First-principles data

crystal; symmetry; method; result
MnRu4Pb3; I4/mmm; GGA-PBEsol; "unit cell volume 265.3 Å³; number of atoms in the cell 16"
CdPt5Pd2; I4/mmm; r²SCAN; unit cell volume (Z = 2) 248.7 Å³
Rb2CuTaSe4; Fddd; r2SCAN+rVV10; "volume of the unit cell (Z = 8) 1937 Å³; volume per atom 30.27 Å³"
C14H14N4S2; P21/c; r2SCAN+rVV10; "unit-cell volume 678.0 Å³; number of atoms in the cell 68"
RhPdBi6; Pmmn; r²SCAN; "cell volume 939.5 Å³; number of formula units Z 4"
Sr2IrPtC2; Pmmm; HISS; "conventional cell volume 118.6 Å³; number of formula units Z 1; volume per atom 19.77 Å³"
Zn3BeTe4; P-43m; r²SCAN; unit cell volume (8 atoms) 216.3 Å³
MgTiNb; Cmme; r²SCAN; cell volume V (Z = 4) 227.4 Å³